r2SCAN+rVV10 gives CoCuC<sub>8</sub>N<sub>12</sub> in Cmmm (remark: not the ground state; doubtful) a net moment of 0.09 μB per atom. DFT (r2SCAN) predicts that Y<sub>2</sub>ThSi<sub>12</sub>O<sub>4</sub> in R-3m has a net moment of 0.00 μB per atom. DFT (r2SCAN) predicts that Ba<sub>5</sub>Pd<sub>2</sub>In in I4/mcm has a net moment of 0.05 μB per atom. r2SCAN+U predicts that Tl<sub>2</sub>PbPu<sub>3</sub>O<sub>12</sub> in P-1 has a net moment of 0.11 μB per atom. DFT (r2SCAN) gives Hf<sub>2</sub>ZrN<sub>2</sub> in R-3m a net moment of 0.00 μB per atom. DFT (r2SCAN) gives BiTiRuO6 in P312 a net moment of 0.00 μB per atom. DFT (r2SCAN) predicts that Fe2CoP in I-4 has a net moment of 1.51 μB per atom. DFT (r2SCAN) predicts that Li<sub>2</sub>PtGa in F-43m has a net moment of 0.00 μB per atom.